First-principles data

Formula & Symmetry & Case & Theory & Highest power factor over relaxation time (300 K) [×10¹⁰ W/(m K² s)] & Highest power factor over relaxation time (600 K) [×10¹⁰ W/(m K² s)] & Highest power factor over relaxation time (900 K) [×10¹⁰ W/(m K² s)] \\
\hline
K$_{6}$Si$_{2}$O$_{7}$ & P2$_{1}$/c & electrons in the conduction band & r2SCAN + spin-orbit coupling & 2.9 & 8.0 & 15 \\
AuAg$_{5}$F$_{6}$ & C2/m & electrons in the conduction band & HSE06 + spin-orbit coupling & 5.3 & 15 & 25 \\